Computed values

CaZnO₂ (space group Pmmn, No. 59), +1.2% isotropic strain within the (001) plane
functional: PBEsol
distance from Zn to its farthest first-shell neighbor: 2.359 Å
lattice strain perpendicular to the (001) planes: -0.761 %

tetragonal tin(110)/tetragonal Rb₂HgO₂(001)
functional: r2SCAN+rVV10 with HSE06 band edges
remark: this method failed a lab check: a barrier's change between two metals on one substrate
E_c − E_F at the interface: 1.49 eV
E_F − E_v at the interface: 1.90 eV

AcScNpO6 (space group P-31c)
functional: r²SCAN
m_e* (∥ ab): 26 mₑ
electron mass parallel to the c-axis: 40 mₑ

TlGeS2 (space group Pnma)
functional: r2SCAN+rVV10
remark: without LO-TO splitting
highest optical phonon frequency at Γ: 423 cm^-1